Q: What does PBEsol give for CsAgC2 [P42/mmc, tetragonal]?
A: The volume of the conventional unit cell is 233.0 Å³ and the number of atoms in the cell is 8.

Q: What does r2SCAN+rVV10 give for SbO2(OH)·H2O [P21, monoclinic]?
A: The unit cell volume is 134.4 Å³ and the number of formula units Z is 2.

Task: estimate the r²SCAN result for NaCaLa4Pt6As6 [C2, monoclinic].
Answer: volume of the conventional unit cell 801.4 Å³ and number of atoms in the cell 36

Q: What does PET-OMat-S (machine-learned potential) give for SnCdS2 [P-3m1]?
A: The unit cell volume is 92.95 Å³ and the number of formula units Z is 1.